DFT results

DFT-PBEsol gives Sc4Pd3PtBi4 (P-43m) a longitudinal speed of sound in a polycrystal of 4.043 km/s, a transverse speed of sound in a polycrystal of 2.101 km/s and an elastic Debye temperature of 249.3 K.
DFT-r2SCAN gives Na7Ga2P5 (P21/m) a mean Bader charge (Na) of 0.81 e, a mean Bader charge (Ga) of 0.73 e and a mean Bader charge (P) of -1.43 e.
DFT-r2SCAN predicts that hexagonal AgCu3 (P-6m2) has a resistivity from phonons at 300 K (in the basal plane) of 2.979 μΩ cm, a resistivity from phonons at 300 K (along c) of 3.052 μΩ cm, an electron-phonon coupling constant λ of 0.200 and an electrons' mean free path at 300 K of 26.31 nm.
r2SCAN+U predicts that rhombohedral Mo3NaFr2F12 (R-3m) has an electron density of states mass of 0.38 m_e, an effective density of conduction states at 300 K of 5.8e+18 per cm³, a distance to the next conduction band of its spin of 0.17 eV, a distance to the conduction bottom of the other spin of 0.08 eV, a hole mass of 7.0 m_e and a hole density of states mass of 9.6 m_e.